Calculated properties

At the PBE level, TiReSe$_{4}$ (space group #187) (remark: another spin order may be lower) shows a magnetic moment per formula unit of 0.56 μB. At the r2SCAN level, FeRh$_{3}$ (space group #187) shows a magnetic moment of 0.00 μB per formula unit. At the r2SCAN level, bridgmanite (MgSiO3) (space group Pnma) shows a magnetic moment per formula unit of 0.00 μB. According to LDA, TaCo (space group #187) has a magnetic moment of 0.41 μB/formula unit.